Calculated properties

Compound & Functional & Remark & Result \\
\hline
hexagonal InGaO$_3$(0001) with a palmierite-type Ba$_3$V$_2$O$_8$(0001) overlayer & r2SCAN+rVV10 & - & W$_{sep}$ 0.25 J m⁻²; shortest nearest-neighbor distance across the interface 2.97 Å; interface dipole (ID) 0.41 eV \\
eulytine-type Bi$_4$Ge$_3$O$_{12}$(110) with an orthorhombic Y$_3$GaO$_6$(110) overlayer & r2SCAN+rVV10 & - & W$_{sep}$ 1.40 J m⁻²; shortest nearest-neighbor distance across the interface 2.12 Å; interface dipole (ID) -1.34 eV \\
F-43m GaSb(110) on F-43m ZnTe(110) & r2SCAN+rVV10 & - & W$_{sep}$ 1.07 J m⁻²; distance between the closest film and substrate atoms 2.59 Å; interfacial dipole step Δ$_{dip}$ -0.03 eV \\
rhombohedral GeSb$_2$Te$_4$(0001) with a cubic ZrO$_2$(111) overlayer & r2SCAN+rVV10 & - & W$_{sep}$ 0.36 J m⁻²; shortest nearest-neighbor distance across the interface 2.96 Å; interface dipole (ID) 0.21 eV \\
monoclinic Al$_2$O$_3$(100) with an α-CaF$_2$(110) overlayer & r2SCAN+rVV10 & - & W$_{sep}$ 0.995 J m⁻²; shortest nearest-neighbor distance across the interface 1.86 Å; interface dipole (ID) -1.72 eV \\
Cr(110) coating on Ta-terminated Ta$_2$AlC(0001) & r2SCAN+rVV10 & - & W$_{sep}$ 4.64 J m⁻²; work of adhesion W$_{ad}$ (at most 2γ_metal) 4.64 J m⁻²; interface distance d$_{int}$ 2.39 Å \\
zircon-type CaCrO$_4$(110) with a monoclinic Co$_2$Al$_9$(011) overlayer & r2SCAN+rVV10 & this method failed a lab check: work of separation & W$_{sep}$ 1.87 J m⁻² \\
delafossite PtCoO$_2$(0001) with an orthorhombic ZrSi(001) overlayer & r2SCAN+rVV10 & - & W$_{sep}$ 5.80 J m⁻²; shortest nearest-neighbor distance across the interface 2.36 Å; Φ(film) − Φ(substrate) -1.59 eV \\